With a fit to the RPA's screening (on r2SCAN's bands), we obtain for tetragonal TiSn2O6 (P42/mnm) an inverse range of the screening of 1.42 Å⁻¹.

With a fit to the RPA's screening (on r2SCAN's bands), we obtain for K4CdAs2 (R-3m) an inverse range of the screening of 1.03 Å⁻¹.

Calculations on monoclinic BaGe7N10 (Pc) with a fit to the RPA's screening (on r2SCAN's bands) yield an inverse range of the screening of 1.33 Å⁻¹.

Calculations on orthorhombic CuAlSeS (I212121) with a fit to the RPA's screening (on r2SCAN's bands) yield an inverse range of the screening of 1.25 Å⁻¹.